{"formula": "filled skutterudite CeOs4P12", "xc": "r2SCAN meta-GGA", "lattice vibrational entropy at 50 K [J/(mol K)]": 20, "lattice vibrational entropy at 100 K [J/(mol K)]": 83, "lattice vibrational entropy at 200 K [J/(mol K)]": 238, "lattice vibrational entropy at 298 K [J/(mol K)]": 367, "lattice vibrational entropy at 600 K [J/(mol K)]": 638, "lattice vibrational entropy at 1000 K [J/(mol K)]": 848}
{"formula": "B2 Fe7 Y3", "sg": "P63/mmc", "xc": "r2SCAN meta-GGA", "formation energy relative to the convex hull [meV per atom]": 51, "cohesive energy [eV per atom]": 4.91, "D(EF) [per eV per atom]": 0.42, "band-structure Sommerfeld coefficient γ_band [mJ/(mol K²)]": 11.8, "mass density [g/cc]": 6.67}
{"formula": "Hf1 Se1 Te1", "sg": "C2/m", "xc": "r2SCAN+rVV10", "Cv(50 K) [J/(mol K)]": 31.8, "Cv(100 K) [J/(mol K)]": 56.7, "Cv(200 K) [J/(mol K)]": 69.6, "Cv(298 K) [J/(mol K)]": 72.3, "Cv(600 K) [J/(mol K)]": 74.1, "Cv(1000 K) [J/(mol K)]": 74.7}
{"formula": "Au1 Ni1 Zn3", "sg": "P21/m", "xc": "r2SCAN meta-GGA", "formation energy relative to the convex hull [meV per atom]": 60, "cohesive energy [eV per atom]": 2.66, "D(EF) [per eV per atom]": 0.28, "band-structure Sommerfeld coefficient γ_band [mJ/(mol K²)]": 3.35, "mass density [g/cc]": 10.91, "DFT+SOC formation energy [eV per atom]": -0.173}
{"formula": "compound Ni3Al", "xc": "r2SCAN meta-GGA", "relative formation volume ΔVf/V_elements [%]": -7.63, "enthalpy of formation [kJ/mol]": -163.6, "energy relative to competing phases [kJ/mol]": -20.0}
{"formula": "non-crystalline (HfO2)0.52(TiO2)0.26(ZrO2)0.22", "xc": "r2SCAN+rVV10", "remark": "a learned potential made the glass", "lattice vibrational entropy at 300 K [k_B per atom]": 2.29, "zero point energy EZP [meV per atom]": 70.0}
{"formula": "Cr3 In2 O12", "sg": "Ia-3d", "xc": "r2SCAN, harmonic", "upper bound over lower bound of the lowest forbidden phonon frequency range (DFT-r2SCAN, 1 if there is none)": 1.12, "r2SCAN zero-point vibrational energy [meV per atom]": 76.9, "vib. entropy (298 K, r2SCAN) [J/(mol K)]": 343}
{"formula": "Si3 Tc5", "sg": "I4/mcm", "xc": "r2SCAN, harmonic, at constant volume", "CV(298 K) from r2SCAN harmonic phonons [J/(mol K)]": 176.8}
{"formula": "a-Co60Zr15B5P20", "xc": "r2SCAN meta-GGA", "remark": "a learned potential made the glass", "lattice vibrational entropy at 300 K [k_B per atom]": 3.26, "zero point energy EZP [meV per atom]": 43.3}
{"formula": "Rh8 Ti1", "sg": "I4/mmm", "xc": "r2SCAN meta-GGA", "formation energy relative to the convex hull [meV per atom]": 41, "cohesive energy [eV per atom]": 5.63, "D(EF) [per eV per atom]": 1.06, "band-structure Sommerfeld coefficient γ_band [mJ/(mol K²)]": 22.50, "mass density [g/cc]": 11.6}
{"formula": "LaPtGe2", "sg": "Immm", "xc": "r2SCAN meta-GGA", "formation energy relative to the convex hull [meV per atom]": 20, "cohesive energy [eV per atom]": 5.33, "D(EF) [per eV per atom]": 0.31, "band-structure Sommerfeld coefficient γ_band [mJ/(mol K²)]": 2.88, "mass density [g/cc]": 9.53, "DFT+SOC formation energy [eV per atom]": -0.985}
{"formula": "C3 Ge1 Nb4", "sg": "P63/mmc", "xc": "r2SCAN meta-GGA", "formation energy relative to the convex hull [meV per atom]": 17, "cohesive energy [eV per atom]": 7.17, "D(EF) [per eV per atom]": 0.40, "band-structure Sommerfeld coefficient γ_band [mJ/(mol K²)]": 7.60, "mass density [g/cc]": 7.78}
{"formula": "As2 Ni1 O4", "sg": "P42/mbc", "xc": "r2SCAN+U", "Cv(50 K) [J/(mol K)]": 23.1, "Cv(100 K) [J/(mol K)]": 58.8, "Cv(200 K) [J/(mol K)]": 107.8, "Cv(298 K) [J/(mol K)]": 134.4, "Cv(600 K) [J/(mol K)]": 161.7, "Cv(1000 K) [J/(mol K)]": 170.1}
{"formula": "As1 Pd5 Zr1", "sg": "P4/mmm", "xc": "r2SCAN meta-GGA", "formation energy relative to the convex hull [meV per atom]": 0.0, "cohesive energy [eV per atom]": 4.81, "D(EF) [per eV per atom]": 0.37, "band-structure Sommerfeld coefficient γ_band [mJ/(mol K²)]": 6.09, "mass density [g/cc]": 10.13}
{"formula": "non-crystalline Ge10Sb8Te82", "xc": "r2SCAN+rVV10", "remark": "a learned potential made the glass", "lattice vibrational entropy at 300 K [k_B per atom]": 6.09, "zero point energy EZP [meV per atom]": 17.3}
{"formula": "Cr1 F6 W1", "sg": "R-3", "xc": "r2SCAN+U", "lattice vibrational entropy at 50 K [J/(mol K)]": 13.6, "lattice vibrational entropy at 100 K [J/(mol K)]": 48.8, "lattice vibrational entropy at 200 K [J/(mol K)]": 121.6, "lattice vibrational entropy at 298 K [J/(mol K)]": 181.6, "lattice vibrational entropy at 600 K [J/(mol K)]": 305.6, "lattice vibrational entropy at 1000 K [J/(mol K)]": 404.0}